Calculated properties

MoMnSb2 (P63/m) was studied in r2SCAN+rVV10, where its magnetization M equals 0.0 μB per atom.

PuNiC2 (Amm2) was studied in r2SCAN, where its magnetization M equals 0.0 μB per atom.

Within PBEsol, Mn3Si (Fm-3m) (-1.2% uniaxial strain along [001]) (remark: doubtful) is found to have a magnetization M of 0.3 μB per atom.

Sr27Se20S6 (Fm-3m) was studied in r2SCANh, where its magnetization M equals 0.0 μB per atom.

ordered CdTe0.25Se0.75 (R3m) was studied in r2SCAN+rVV10, where its magnetization M equals 0.0 μB per atom.

Dy2InTe (R-3m) was studied in r2SCAN+rVV10 (remark: 4f moments left out), where its magnetization M equals 0.0 μB per atom.

BaHfF6 (R-3) was studied in r2SCAN, where its magnetization M equals 0.0 μB per atom.

Within r2SCAN, Sc2NiSi3 (P21/m) is found to have a magnetization M of 0.0 μB per atom.

Within r2SCAN, Cu2Cr3NbS8 (C2) is found to have a magnetization M of 0.0 μB per atom.

Within r2SCAN, LaMn5Ge3 (Cmcm) is found to have a magnetization M of 0.0 μB per atom.

Within r2SCAN, Mn3Pt (P-4m2) is found to have a magnetization M of 0.0 μB per atom.

Within r2SCAN, MnIrZn2 (Fm-3m) is found to have a magnetization M of 0.0 μB per atom.